Simulation summary

| compound | symmetry | case | functional | remark | result |
|---|---|---|---|---|---|
| Ni5Cu2Au2 | Immm | +2% biaxial strain in the (001) plane | BEEF-vdW | - | DOS near EF (about ±0.2 eV) 1.308 states/eV per atom; spin polarization near EF -63.81 %; max. atomic spin moment ms 0.370 μ_B |
| TiTaCo2 | P4/mmm | (110) surface, 4.0 Å film | MS0 | - | DOS near EF (about ±0.2 eV) 1.045 states/eV per atom |
| Au3Ir | Pm-3m, cubic | - | WC | doubtful | DOS near EF (about ±0.2 eV) 0.874 states/eV per atom |
| HfSe3 | P21/m, monoclinic | -1.5% [010] uniaxial strain | rev-vdW-DF2 | - | DOS near EF (about ±0.2 eV) 0.158 states/eV per atom; energy relative to the unstrained structure 2.261 meV per atom; longitudinal stress in uniaxial tension (+) or compression (−) -1.756 GPa |
| Al2CuGaIr2Ti3(010) | Amm2, orthorhombic | film thickness 12.4 Å | PBEsol | - | DOS near EF (about ±0.2 eV) 0.737 states/eV per atom |
| InNbTiZn | P4mm, tetragonal | using the HfTiZnIn cell parameters | HSE06 | - | DOS near EF (about ±0.2 eV) 0.500 states/eV per atom; mean magnitude of the group velocity on the Fermi surface 4.010 10⁵ m/s |
| Cu6InPt | P-6m2, hexagonal | - | HSE06 | doubtful: the k-mesh, or the interpolation on it, may be too coarse | DOS near EF (about ±0.2 eV) 0.223 states/eV per atom |
| As3Ga2In2Sb | P3m1, trigonal | - | SOGGA | - | DOS near EF (about ±0.2 eV) 0.030 states/eV per atom |
| C2Hf3Mo2N3 | R3m, rhombohedral | at 2.5 GPa | r2SCAN | - | DOS near EF (about ±0.2 eV) 0.347 states/eV per atom |
| MoNbP3Ta(010) | Amm2, orthorhombic | film thickness 9.8 Å | TASK | doubtful: the cells may differ in a second way, such as a distortion that only some of them made, so their differences needn't come from the stated change | DOS near EF (about ±0.2 eV) 0.491 states/eV per atom |
| Al3RhRu2 | P-3m1, trigonal | - | LDA | - | DOS near EF (about ±0.2 eV) 0.554 states/eV per atom |
| ordered W0.5Mo0.5 | Cmmm, orthorhombic | - | HSE06 | - | DOS near EF (about ±0.2 eV) 0.390 states/eV per atom; mean magnitude of the group velocity on the Fermi surface 9.227 10⁵ m/s |